When conduction-band electrons in AlTa₃(PO₄)₆ (R3) is calculated with r2SCAN + spin-orbit coupling (remark: The electrons are so heavy that they may hop rather than move in bands, which the calculation assumes), the S (900 K, doping 1e+18 cm⁻³) is -789 μV/K, the S (900 K, doping 1e+19 cm⁻³) is -591 μV/K, the S (900 K, doping 1e+20 cm⁻³) is -392 μV/K and the S (900 K, doping 1e+21 cm⁻³) is -192 μV/K. We ran r2SCAN+U on K2Co3V2O8(OH)2 (C2/m) and found that its elastic constant C44 is 37.1 GPa, its elastic constant C55 is 22.8 GPa, its elastic constant C66 is 24.2 GPa, its elastic constant C15 is -3.4 GPa, its elastic constant C25 is -10.4 GPa and its elastic constant C35 is -12.1 GPa. When Ba6PtAu2S (R3) is calculated with r²SCAN, the g(E_F) is 0.51 per eV per atom. When the yttrium rhodium silicide YRh₂Si (P6₃/mmc) is calculated with r²SCAN, the shear modulus G is 77.4 GPa, the Young's modulus (Y) is 201 GPa, the Poisson ratio (ν) is 0.30, the theoretical density is 8.11 g/cc, the K is 168 GPa and the elastic anisotropy index Aᵁ is 0.24.